r2SCAN run on BaMg4Ge2Si [P4/mmm] finished: electric field gradient Vzz at Si = 0.39 ×10²¹ V/m², quadrupole asymmetry parameter for silicon = 0.00
r2SCAN run on Mg₃RhAu₂Ga₃ [P6̄2m] finished: electric field gradient Vzz at Mg = 0.60 ×10²¹ V/m², quadrupole asymmetry parameter for magnesium = 0.47, magnitude of the Mg quadrupole coupling constant = 2.91 MHz, highest NQR transition frequency for Mg = 0.838 MHz, electric field gradient Vzz at Rh = 7.83 ×10²¹ V/m², quadrupole asymmetry parameter for rhodium = 0.00
r2SCAN run on Y₂Pt₂Ga [Immm] finished: electric field gradient Vzz at Y = 4.25 ×10²¹ V/m², quadrupole asymmetry parameter for yttrium = 0.98, electric field gradient Vzz at Ga = 6.17 ×10²¹ V/m², quadrupole asymmetry parameter for gallium = 0.88, magnitude of the Ga quadrupole coupling constant = 25.5 MHz, highest NQR transition frequency for Ga = 14.3 MHz
r2SCAN+rVV10 run on Au₃Sn₂Sb₂ [C2/m] finished: electric field gradient Vzz at Sn = 10.7 ×10²¹ V/m², quadrupole asymmetry parameter for tin = 0.09, electric field gradient Vzz at Sb = -13.6 ×10²¹ V/m², quadrupole asymmetry parameter for antimony = 0.83, magnitude of the Sb quadrupole coupling constant = 178 MHz, highest NQR transition frequency for Sb = 48.5 MHz
r2SCAN+rVV10 run on Rb₃AuO [P6₃/mmc] finished: electric field gradient Vzz at Rb = 5.83 ×10²¹ V/m², quadrupole asymmetry parameter for rubidium = 0.48, magnitude of the Rb quadrupole coupling constant = 18.8 MHz, highest NQR transition frequency for Rb = 9.76 MHz, electric field gradient Vzz at O = -2.67 ×10²¹ V/m², quadrupole asymmetry parameter for oxygen = 0.00
r2SCAN run on Pd₆Au₃Ga [P2₁/m] finished: electric field gradient Vzz at Ga = 2.37 ×10²¹ V/m², quadrupole asymmetry parameter for gallium = 0.36, magnitude of the Ga quadrupole coupling constant = 9.82 MHz, highest NQR transition frequency for Ga = 5.02 MHz
r2SCAN+rVV10 run on USn₂F₈ [C2/m] finished: electric field gradient Vzz at Sn = -18.5 ×10²¹ V/m², quadrupole asymmetry parameter for tin = 0.34
r2SCAN run on Ti₆NiPt₅ [C2/m] finished: electric field gradient Vzz at Ni = -1.96 ×10²¹ V/m², quadrupole asymmetry parameter for nickel = 0.08, magnitude of the Ni quadrupole coupling constant = 7.68 MHz, highest NQR transition frequency for Ni = 3.84 MHz
r2SCAN+rVV10 run on CuAl₅Po₈ [C2] finished: electric field gradient Vzz at Cu = -0.46 ×10²¹ V/m², quadrupole asymmetry parameter for copper = 0.27, magnitude of the Cu quadrupole coupling constant = 2.44 MHz, highest NQR transition frequency for Cu = 1.23 MHz
r2SCAN run on CaPtGe₂ [Cmcm] finished: electric field gradient Vzz at Ca = 1.69 ×10²¹ V/m², quadrupole asymmetry parameter for calcium = 0.08, magnitude of the Ca quadrupole coupling constant = 1.67 MHz, highest NQR transition frequency for Ca = 0.358 MHz
r2SCAN run on PaCoAl [P6̄2m] finished: electric field gradient Vzz at Al = -0.83 ×10²¹ V/m², quadrupole asymmetry parameter for aluminum = 0.16, magnitude of the Al quadrupole coupling constant = 2.95 MHz, highest NQR transition frequency for Al = 0.882 MHz
r2SCAN run on U₂RhIn₈ [P4/mmm] finished: electric field gradient Vzz at Rh = -1.30 ×10²¹ V/m², quadrupole asymmetry parameter for rhodium = 0.00
r2SCAN run on La₂Ni₃RuGe₄ [P4̄m2] finished: electric field gradient Vzz at La = -1.72 ×10²¹ V/m², quadrupole asymmetry parameter for lanthanum = 0.67, magnitude of the La quadrupole coupling constant = 8.56 MHz, highest NQR transition frequency for La = 1.75 MHz, electric field gradient Vzz at Ru = -1.72 ×10²¹ V/m², quadrupole asymmetry parameter for ruthenium = 0.00
r2SCAN run on Rb₂O₂ [Cmce] finished: electric field gradient Vzz at Rb = 7.31 ×10²¹ V/m², quadrupole asymmetry parameter for rubidium = 0.72, magnitude of the Rb quadrupole coupling constant = 23.6 MHz, highest NQR transition frequency for Rb = 12.8 MHz, electric field gradient Vzz at O = 29.7 ×10²¹ V/m², quadrupole asymmetry parameter for oxygen = 0.06
r2SCAN+rVV10 run on elpasolite Cs₂NaLaBr₆ [Fm3̄m] finished: electric field gradient Vzz at Cs = 0.00 ×10²¹ V/m², electric field gradient Vzz at Na = 0.00 ×10²¹ V/m², electric field gradient Vzz at La = 0.00 ×10²¹ V/m², electric field gradient Vzz at Br = 3.81 ×10²¹ V/m², quadrupole asymmetry parameter for bromine = 0.00, magnitude of the Br quadrupole coupling constant = 28.4 MHz
r2SCAN run on YVMnGe₂ [I4̄m2] finished: electric field gradient Vzz at Mn = 2.27 ×10²¹ V/m², quadrupole asymmetry parameter for manganese = 0.00, magnitude of the Mn quadrupole coupling constant = 18.1 MHz, highest NQR transition frequency for Mn = 5.44 MHz, electric field gradient Vzz at Ge = 8.62 ×10²¹ V/m², quadrupole asymmetry parameter for germanium = 0.64
r2SCAN+rVV10 run on Sb₂XeF₁₄ [P1̄] finished: electric field gradient Vzz at Xe = -252 ×10²¹ V/m², quadrupole asymmetry parameter for xenon = 0.06, magnitude of the Xe quadrupole coupling constant = 694 MHz, highest NQR transition frequency for Xe = 347 MHz
r2SCAN+U run on CaMn2O4 [Pnma] finished: electric field gradient Vzz at Ca = -1.20 ×10²¹ V/m², quadrupole asymmetry parameter for calcium = 0.19, magnitude of the Ca quadrupole coupling constant = 1.19 MHz, highest NQR transition frequency for Ca = 0.253 MHz
r2SCAN run on EuIrSn₂ [Cmcm] finished: electric field gradient Vzz at Eu = -13.7 ×10²¹ V/m², quadrupole asymmetry parameter for europium = 0.76, magnitude of the Eu quadrupole coupling constant = 298 MHz, highest NQR transition frequency for Eu = 82.1 MHz, electric field gradient Vzz at Sn = 15.5 ×10²¹ V/m², quadrupole asymmetry parameter for tin = 0.29
r2SCAN run on Ni₅ZnAl₆ [Cmmm] finished: electric field gradient Vzz at Zn = -0.19 ×10²¹ V/m², quadrupole asymmetry parameter for zinc = 0.33, magnitude of the Zn quadrupole coupling constant = 0.551 MHz, highest NQR transition frequency for Zn = 0.162 MHz
r2SCAN run on Pd5SbTe [P4/mmm] finished: electric field gradient Vzz at Sb = -4.05 ×10²¹ V/m², quadrupole asymmetry parameter for antimony = 0.00, magnitude of the Sb quadrupole coupling constant = 53.2 MHz, highest NQR transition frequency for Sb = 16.0 MHz, electric field gradient Vzz at Te = 12.5 ×10²¹ V/m², quadrupole asymmetry parameter for tellurium = 0.00
r2SCAN+rVV10 run on C₁₇H₁₇ClO₄ [P1̄] finished: electric field gradient Vzz at Cl = 34.8 ×10²¹ V/m², quadrupole asymmetry parameter for chlorine = 0.17, magnitude of the Cl quadrupole coupling constant = 68.8 MHz, highest NQR transition frequency for Cl = 34.6 MHz
r2SCAN run on HfTaSn [I4/mmm] finished: electric field gradient Vzz at Hf = -18.4 ×10²¹ V/m², quadrupole asymmetry parameter for hafnium = 0.00, magnitude of the Hf quadrupole coupling constant = 1498 MHz, highest NQR transition frequency for Hf = 321 MHz, electric field gradient Vzz at Ta = -16.1 ×10²¹ V/m², quadrupole asymmetry parameter for tantalum = 0.08
r2SCAN+rVV10 run on Rb2MgZr2Te6 [C2/m] finished: electric field gradient Vzz at Rb = -3.90 ×10²¹ V/m², quadrupole asymmetry parameter for rubidium = 0.03, magnitude of the Rb quadrupole coupling constant = 12.6 MHz, highest NQR transition frequency for Rb = 6.30 MHz, electric field gradient Vzz at Mg = -0.33 ×10²¹ V/m², quadrupole asymmetry parameter for magnesium = 0.26